DFT results

r2SCAN+U predicts that CoGaAlO₄ (P4₁) has a minimum gallium–oxygen bond distance d_min of 1.86 Å, a minimum aluminum–oxygen bond distance d_min of 1.90 Å and a minimum cobalt–oxygen bond distance d_min of 2.05 Å.
r2SCAN+rVV10 predicts that RbNaZrBr₆ (P-31c) has a minimum zirconium–bromine bond distance d_min of 2.64 Å, a minimum sodium–bromine bond distance d_min of 2.92 Å and a minimum rubidium–bromine bond distance d_min of 3.36 Å.